Calculated properties

Within HSE06 + SOC, free holes in GeP2Se6 (R3, #146) is found to have a maximum PF/τ at room temperature of 25 ×10¹⁰ W/(m K² s), a maximum PF/τ at 600 K of 45 ×10¹⁰ W/(m K² s) and a maximum PF/τ at 900 K of 53 ×10¹⁰ W/(m K² s).
Within r²SCAN + SOC, free holes in ordered MgSe0.75S0.25 (R3m, #160) is found to have a maximum power factor per unit relaxation time (PF/τ) for Seebeck magnitudes ≥ 100 μV/K at room temperature of 4.3 ×10¹⁰ W/(m K² s).
Within r²SCAN + SOC, free holes in ZnBa2F6 (Cmce, #64) (remark: The holes are so heavy that they may hop rather than move in bands, which the calculation assumes) is found to have a maximum PF/τ at room temperature of 19 ×10¹⁰ W/(m K² s), a maximum PF/τ at 600 K of 27 ×10¹⁰ W/(m K² s) and a maximum PF/τ at 900 K of 30 ×10¹⁰ W/(m K² s).
Within r²SCAN + SOC, free holes in Ba3P6O6N8 (P-3, #147) is found to have a maximum PF/τ at room temperature of 9.0 ×10¹⁰ W/(m K² s), a maximum PF/τ at 600 K of 16 ×10¹⁰ W/(m K² s) and a maximum PF/τ at 900 K of 22 ×10¹⁰ W/(m K² s).
Within HSE06 + SOC, free holes in MgBa2SeO6 (Fm-3m, #225) is found to have a maximum PF/τ at room temperature of 34 ×10¹⁰ W/(m K² s), a maximum PF/τ at 600 K of 57 ×10¹⁰ W/(m K² s) and a maximum PF/τ at 900 K of 66 ×10¹⁰ W/(m K² s).
Within HSE06 + SOC, conduction electrons in ordered Na0.5Li2.5Sn2 (R3m, #160) is found to have a maximum PF/τ at room temperature of 1.5 ×10¹⁰ W/(m K² s).
Holes in AlH3 (R-3c) was studied in HSE06 + SOC, where its maximum PF/τ at room temperature equals 59 ×10¹⁰ W/(m K² s), its maximum PF/τ at 600 K equals 100 ×10¹⁰ W/(m K² s) and its maximum PF/τ at 900 K equals 130 ×10¹⁰ W/(m K² s).
Within HSE06 + SOC, conduction electrons in Ta2CaBaO7 (Immm, #71) is found to have a maximum PF/τ at room temperature of 6.9 ×10¹⁰ W/(m K² s), a maximum PF/τ at 600 K of 19 ×10¹⁰ W/(m K² s) and a maximum PF/τ at 900 K of 31 ×10¹⁰ W/(m K² s).
Free holes in Ca5As3F (I4/mcm, #140) was studied in HSE06 + SOC, where its maximum PF/τ at room temperature equals 5.8 ×10¹⁰ W/(m K² s), its maximum PF/τ at 600 K equals 18 ×10¹⁰ W/(m K² s) and its maximum PF/τ at 900 K equals 30 ×10¹⁰ W/(m K² s).
Within HSE06 + SOC, conduction electrons in K2CdSe2O6 (R-3m, #166) is found to have a maximum PF/τ at room temperature of 14 ×10¹⁰ W/(m K² s), a maximum PF/τ at 600 K of 24 ×10¹⁰ W/(m K² s) and a maximum PF/τ at 900 K of 29 ×10¹⁰ W/(m K² s).
Free holes in AuSr2P (P21/m, #11) was studied in r²SCAN + SOC (remark: The undoped crystal's own electrons and holes change the coefficient by 10 μV/K or more up to 10¹⁹ per cm³ at 900 K, and the second set's often at heavier doping and lower temperature too. Those values hang on the gap, and on giving electrons and holes the same relaxation time. r2SCAN usually makes a gap too narrow. HSE06 gives these bands a gap of 1.18 eV), where its maximum PF/τ at room temperature equals 19 ×10¹⁰ W/(m K² s), its maximum PF/τ at 600 K equals 44 ×10¹⁰ W/(m K² s) and its maximum PF/τ at 900 K equals 58 ×10¹⁰ W/(m K² s).
Within r²SCAN + SOC, free holes in Ti2Y2O5Se2 (I4/mmm, #139) (remark: The undoped crystal's own electrons and holes change the coefficient by 10 μV/K or more up to 10¹⁹ per cm³ at 600 K and up to 10²⁰ at 900 K, and the second set's often at heavier doping and lower temperature too. Those values, of which some even have their sign reversed, hang on the gap, and on giving electrons and holes the same relaxation time. r2SCAN usually makes a gap too narrow. HSE06 gives these bands a gap of 1.13 eV) is found to have a maximum power factor per unit relaxation time (PF/τ) for Seebeck magnitudes ≥ 100 μV/K at room temperature of 4.1 ×10¹⁰ W/(m K² s).